Simulation summary

compound & symmetry & theory & result \\
\hline
Ta$_3$NbMo$_2$C$_6$ & P3m1 & HISS & cell volume 127.3 Å³; number of formula units Z 1 \\
Ca$_4$SeTe$_3$ & Cmmm & GGA-PBEsol & unit cell volume 474.6 Å³; number of formula units Z 2 \\
Hf$_8$TiSi$_7$O$_{32}$ & I$\bar{4}$2m & r²SCAN+rVV10 & cell volume V (96 atoms) 1044 Å³ \\
V$_3$C$_2$ & Cmcm & r2SCAN meta-GGA & unit-cell volume 194.6 Å³; number of formula units Z 4 \\
BaRu4B4 & P42/n & r2SCAN meta-GGA & conventional cell volume (18 atoms) 235.3 Å³; volume per atom 13.07 Å³ \\
YSc$_2$In$_2$N$_5$ & Immm & MACE-MPA-0 (machine-learned potential) & unit cell volume 256.6 Å³; number of atoms in the cell 20 \\
Ni9SbSn2 & P4/mmm & MACE-MPA-0 (machine-learned potential) & conventional cell volume (Z = 1) 154.7 Å³ \\
PbBi3 & R-3m & r²SCAN+rVV10 & volume of the unit cell (hexagonal axes) 1648 Å³; number of formula units Z 12; volume per atom 34.34 Å³ \\
Fe3Pb2Ge & P-6m2 & GGA-PBEsol & unit cell volume (6 atoms) 103.9 Å³; volume per atom 17.32 Å³ \\
GeNb$_4$Se$_8$ & P6$_3$/mmc & r2SCAN meta-GGA & volume of the conventional unit cell (Z = 2) 594.4 Å³ \\
Ta$_2$BeCo$_3$ & R$\bar{3}$m & OFR2 & unit cell volume (hexagonal axes, 18 atoms) 213.7 Å³ \\
defect chalcopyrite HgGa2Te4 & I-4 & HSE06 hybrid DFT & unit-cell volume 458.4 Å³; number of atoms in the cell 14 \\